compound	symmetry	functional	result
hexagonal Y3PtIn3Sn2 intermetallic	P-62m	DFT (r2SCAN)	unit cell volume (9 atoms) 219.5 Å³; volume per atom 24.39 Å³
rhombohedral Sr2AuAl intermetallic	R3m	DFT-PBEsol	unit cell volume (hexagonal axes) 412.0 Å³; number of atoms in the cell 12; volume per atom 34.34 Å³
triclinic sodium pyrosilicate	P1	DFT (r2SCAN)	unit cell volume 191.5 Å³; number of formula units Z 1
tetragonal Ta3Nb4 intermetallic	I4/mmm	HSEsol	unit cell volume 245.5 Å³; number of atoms in the cell 14